Computed values

CsNaS (R3̄m) by GGA-PBEsol -> volume of the conventional unit cell (hexagonal axes) 601.8 Å³, number of atoms in the cell 18
silicon(IV) sulfide (I4̄2d) by HSE06 -> cell volume 2144 Å³, number of atoms in the cell 48, volume per atom 44.67 Å³
Rh₃Pb₂Se₂ (R3̄m) by r²SCAN -> volume of the unit cell (hexagonal axes, Z = 3) 421.3 Å³, volume per atom 20.06 Å³
BaCd₃O₄ (Cmmm) by r²SCAN -> unit cell volume 288.1 Å³, number of atoms in the cell 16
paraelectric hexagonal YGaO₃ by MACE-MPA-0 (machine-learned potential) -> volume of the unit cell (Z = 2) 127.8 Å³
RuCo₃Ag (R3m) by MACE-MPA-0 (machine-learned potential) -> unit-cell volume (hexagonal axes, 15 atoms) 196.7 Å³, volume per atom 13.12 Å³
B2PN (P-4m2) by GGA-PBE -> unit-cell volume 35.06 Å³, number of formula units Z 1
SnPb₂S₃ (I4/mmm) by PET-MAD-S 1.6 (machine-learned potential) -> volume of the conventional unit cell 313.5 Å³, number of formula units Z 2
La2PSe (P4/mmm) by GGA-PBEsol -> cell volume V 107.6 Å³, number of atoms in the cell 4
RhSn₁₀Ge₄SbO₃₂ (Fmmm) by r²SCAN -> volume of the unit cell 2166 Å³, number of atoms in the cell 192
Ba₂Se₃ (I4₁md) by r²SCAN -> volume of the unit cell 650.8 Å³, number of atoms in the cell 20
Rh₈Ni₆SnGe (Cmmm) by r²SCAN (remark: doubtful) -> volume of the conventional unit cell 418.9 Å³, number of formula units Z 2
silver niobium oxide (I4/mcm) by r²SCAN -> cell volume 243.2 Å³, number of formula units Z 4, volume per atom 12.16 Å³
hexagonal gallium(II) telluride (P6₃/mmc) by HSE06+D3 -> cell volume V (Z = 4) 230.6 Å³
BaLaAgSe3 (Cmcm) by r²SCAN -> volume of the conventional unit cell (Z = 4) 701.8 Å³, volume per atom 29.24 Å³
Nb₃In (P4/mmm) by GGA-PBEsol -> unit cell volume (4 atoms) 73.39 Å³
K2VS3 (P-1) by r2SCAN+rVV10 -> unit cell volume (12 atoms) 321.7 Å³
Ga₃B₂As₄Sb (R3m) by GGA-PBEsol -> unit cell volume (hexagonal axes, Z = 3) 594.7 Å³
AgCd₂InO₄ (I4̄2m) by HSE06 -> unit-cell volume (16 atoms) 264.5 Å³, volume per atom 16.53 Å³
BaTlSiH (P3m1) by PET-MAD-S 1.6 (machine-learned potential) -> unit cell volume (Z = 1) 96.90 Å³, volume per atom 24.23 Å³
HfGeSi₂O₈ (Imm2) by SevenNet-l3i5 (machine-learned potential) -> unit cell volume 231.4 Å³, number of formula units Z 2
Ca4As2Se (I-42d) by r²SCAN -> volume of the unit cell (28 atoms) 708.1 Å³
Cr3Si (Fm-3m) by r²SCAN (remark: doubtful) -> volume of the unit cell (16 atoms) 192.9 Å³, volume per atom 12.05 Å³
ZrV₂N₃ (P3̄m1) by GGA-PBEsol -> cell volume (Z = 1) 57.14 Å³, volume per atom 9.524 Å³
Cs₄BiPO₅ (Cm) by r²SCAN -> unit cell volume 572.4 Å³, number of atoms in the cell 22
Ca₆AlN₅ (P6₃/mcm) by r²SCAN -> unit-cell volume (24 atoms) 414.2 Å³, volume per atom 17.26 Å³
BaGeAs (P6̄m2) by GGA-PBEsol -> volume of the conventional unit cell (Z = 1) 84.62 Å³, volume per atom 28.21 Å³
LaCo₂Ge₂ (I4/mmm) by r²SCAN -> cell volume V 173.4 Å³, number of atoms in the cell 10
Sc₂CuSi₂ (P4/mbm) by WC -> unit cell volume 162.4 Å³, number of atoms in the cell 10
orthorhombic nickel monogermanide by PET-OMat-S (machine-learned potential) -> volume of the conventional unit cell 109.1 Å³, number of formula units Z 4
K₂GaSb₂ (Pnma) by r2SCAN+rVV10 -> unit cell volume (Z = 8) 1406 Å³
Ca₂PN₃ (Cmce) by r²SCAN -> unit cell volume (48 atoms) 600.0 Å³